Calculated properties

At the DFT (PBE) level, Cs2NaBiBr6 [Fm-3m] shows a cell volume V of 1580 Å³ and a number of atoms in the cell of 40.